Formula; Symmetry; Theory; Bulk modulus B [GPa]
Sc8C3NSe3; R-3m, rhombohedral; r²SCAN; 116